DFT results

Q: What does r2SCAN+rVV10 give for sodium copper sulfide (NaCuS) (Pnma)?
A: The unit cell volume is 187.6 Å³ and the number of formula units Z is 4.